Simulation summary

Crystal	Symmetry	Case	Theory	Remark	Result
NpF$_{4}$	I4$_{1}$/amd, no. 141	-	SevenNet-0 (machine-learned potential)	doubtful: it relaxed to a cell whose proportions differ from the given one's by over 8%; without LO-TO splitting	maximum zone-center phonon frequency (no LO-TO splitting) 410 1/cm
Cu$_{2}$BeGeTe$_{4}$	I$\bar{4}$, no. 82	(101) surface	r2SCAN+rVV10	-	E$_{surf}$ 0.6 J m-2
Y$_{2}$Ni$_{2}$Au	Cmmm, no. 65	(001) surface, top layer half a plane of Y, then Ni$_{2}$Au	r²SCAN	-	mean in-plane tensile surface stress 1.5 N/m
MgNiPtZn	F-43m	-	LDA	-	volume 13 A^3/atom
melt-quenched amorphous 48.2ZnO–20.5In$_{2}$O$_{3}$–31.3SnO$_{2}$ (mol%)	-	-	r2SCAN+rVV10	a learned potential made the glass	amorphous limit of thermal conductivity (Cahill–Pohl) at room temperature 0.94 W/(m K); high-temperature limit of the Cahill-Pohl minimum thermal conductivity 1.1 W/(m K); P-wave velocity V$_{P}$ 5.18 km s⁻¹; v$_{T}$ 2.59 km s⁻¹
Ca$_{3}$IrZn$_{3}$	C2/m, no. 12	193Ir Mössbauer resonance	r²SCAN	-	iridium isomer shift referenced to metallic iridium 1.34 mm/s
ZrTa$_{4}$Mo	Amm2, no. 38	under biaxial strain of -3% in the (010) plane	PBEsol+DMFT	-	max. long-lived d moment (PM state) 0.077 μB; largest equal-time local magnetic moment of any d shell 1.736 μB; mass enhancement m*/m 1.015
rock-salt BaO	Fm-3m	-	LDA	-	ionisation energy of a hydrogen-like donor 1.4 meV; effective Bohr radius of a hydrogenic donor 56.8 angstrom; static permittivity ε$_{s}$ in the screened Coulomb potential of a point charge 94.8
Na$_{2}$AgSn	F$\bar{4}$3m, no. 216	-	PET-OMAD-S (machine-learned potential)	without LO-TO splitting	maximum zone-center phonon frequency (no LO-TO splitting) 197 1/cm
DyRhBi	P-62m	-	r²SCAN	-	plasma frequency 2.27 eV; rms Fermi velocity ⟨v_F²⟩^(1/2) 2.92 ×10⁵ m/s; figure of merit ρ$_{0λ}$ 30.9 ×10⁻¹⁶ Ω m²; minimum plasma frequency 2.00 eV; maximum plasma energy ħω_p 2.73 eV; figure of merit ρλ along the optimal transport axis 21.3 ×10⁻¹⁶ Ω m²
Y$_{3}$BiS$_{6}$	R$\bar{3}$, no. 148	-	r2SCAN+rVV10	-	heat of formation -1.9 eV atom⁻¹
BiNbO4	P-1	-	r²SCAN	-	ratio of bulk modulus to shear modulus 1.80; compressional wave velocity 4.55 km s⁻¹; shear-wave speed c$_{s}$ 2.57 km s⁻¹; mean sound velocity v$_{m}$ 2.86 km s⁻¹; Debye characteristic temperature 355 K; minimum lattice thermal conductivity 0.94 W/(m K)
Th$_{3}$IrO$_{4}$H$_{4}$	P4/mmm, no. 123	-	r2SCAN+rVV10	-	volume 12 A^3/atom
Rb$_{4}$AuHBr$_{2}$	P2/m, no. 10	-	r2SCAN+rVV10	-	heat of formation -1.1 eV atom⁻¹
C$_{11}$H$_{16}$Cl$_{4}$	P2$_{1}$, no. 4	-	HSE06	-	calculated band-gap energy 4.8 eV
C$_{8}$H$_{10}$N$_{6}$O$_{5}$	P2$_{1}$, no. 4	-	r2SCAN+rVV10	-	conduction-band effective mass along the [10$\bar{1}$] axis 13 m0; effective mass of electrons at an angle of 3° to [101] 27 m0